CoScVS$_{4}$ [P3, trigonal] was studied in r2SCAN+rVV10 (remark: the magnetic order is undecided), where its magnetic moment per formula unit equals 2.00 μB.
Within DFT (LDA), NbFeNiIn [Imm2, orthorhombic] (remark: another spin order may be lower) is found to have a magnetic moment per formula unit of 1.47 μB.
Within DFT (r2SCAN), rock salt lutetium monotelluride is found to have a magnetic moment per formula unit of 0.00 μB.
BiCrO$_{3}$ (bismuth chromite) [R32, rhombohedral] was studied in DFT (PBE) (remark: another spin order may be lower), where its magnetic moment per formula unit equals 3.0 μB.
NiRh$_{5}$Pt$_{6}$ [Immm, orthorhombic] was studied in DFT (r2SCAN), where its magnetic moment per formula unit equals 6.2 μB.
Within DFT (r2SCAN), SrCdGeS$_{4}$ [Ama2, orthorhombic] is found to have a magnetic moment per formula unit of 0.00 μB.
Within DFT (PBE), AgAuF$_{8}$ [C2/m, monoclinic] is found to have a magnetic moment per formula unit of 2.0 μB.
Within r2SCAN+rVV10, W3ReC3 [P3m1] is found to have a magnetic moment per formula unit of 0.00 μB.
Within r2SCAN+rVV10, Na$_{2}$AuP [Cmcm, orthorhombic] is found to have a magnetic moment per formula unit of 0.00 μB.
CuV5O12 [C2] was studied in r2SCAN+U (remark: the magnetic order is undecided), where its magnetic moment per formula unit equals 2.00 μB.
Within OFR2, CoPt2Ni [P4/mmm] is found to have a magnetic moment per formula unit of 3.27 μB.
ZrNbTi$_{2}$O$_{8}$ [C222, orthorhombic] was studied in DFT (LDA), where its magnetic moment per formula unit equals 0.00 μB.
Within DFT (r2SCAN), LiLuTe$_{2}$ [P$\bar{3}$m1, trigonal] is found to have a magnetic moment per formula unit of 0.00 μB.
Hf3GeSi2O12 [C2/c] was studied in DFT (r2SCAN), where its magnetic moment per formula unit equals 0.00 μB.
Within DFT (r2SCAN), Ti$_{5}$Cu$_{3}$Co$_{2}$ [P3m1, trigonal] (remark: another spin order may be lower) is found to have a magnetic moment per formula unit of 3.16 μB.
Within hybrid DFT (HSE06), Ag4CdGe2S7 [Cc] is found to have a magnetic moment per formula unit of 0.00 μB.
Within DFT (r2SCAN), LiBaP$_{3}$O$_{9}$ [R3, rhombohedral] is found to have a magnetic moment per formula unit of 0.00 μB.
Li$_{5}$MnO$_{6}$ [C2/m, monoclinic] was studied in r2SCAN+U, where its magnetic moment per formula unit equals 6.0 μB.
Within DFT (r2SCAN), Sr$_{10}$Cu$_{5}$W$_{4}$MoO$_{30}$ [I4/m, tetragonal] is found to have a magnetic moment per formula unit of 0.00 μB.
Ca$_{3}$Fe$_{2}$O$_{6}$ [I4/mmm, tetragonal] was studied in DFT (r2SCAN), where its magnetic moment per formula unit equals 0.00 μB.
Within r2SCAN+U, CuPO$_{3}$F (copper(II) monofluorophosphate) [P2$_{1}$/c, monoclinic] is found to have a magnetic moment per formula unit of 0.00 μB.
Within DFT (LDA), NpAs2 [P4/nmm] (remark: other calculations of this phase find no net moment) is found to have a magnetic moment per formula unit of 2.85 μB.
CaV2O4 [P21/c] was studied in r2SCAN+U, where its magnetic moment per formula unit equals 0.00 μB.
Au$_{2}$InAl$_{3}$ [R$\bar{3}$m, rhombohedral] was studied in DFT (r2SCAN), where its magnetic moment per formula unit equals 0.00 μB.
Within hybrid DFT (HSE06), Ga$_{4}$Al$_{2}$O$_{9}$ [P$\bar{3}$c1, trigonal] is found to have a magnetic moment per formula unit of 0.00 μB.
Within DFT (r2SCAN), LiTiVO$_{5}$ [Aem2, orthorhombic] is found to have a magnetic moment per formula unit of 0.00 μB.
CsIn$_{4}$Bi$_{3}$ [P4/mmm, tetragonal] was studied in r2SCAN+rVV10, where its magnetic moment per formula unit equals 0.00 μB.
RhAsP [P2$_{1}$/c, monoclinic] was studied in DFT (r2SCAN), where its magnetic moment per formula unit equals 0.00 μB.
Within r2SCAN-L, NpAl$_{2}$ [P6/mmm, hexagonal] (remark: another spin order may be lower) is found to have a magnetic moment per formula unit of 3.64 μB.
Within HSE06+D3, O'3-sodium nickel dioxide [C2/m, monoclinic] (remark: in its own antiferromagnetic order) is found to have a magnetic moment per formula unit of 0.00 μB.
Within DFT (r2SCAN), SrNiO3 [Pnma] is found to have a magnetic moment per formula unit of 0.00 μB.
Within r2SCAN+U, FeTiO3 [P1] (remark: the magnetic order is undecided) is found to have a magnetic moment per formula unit of 1.5 μB.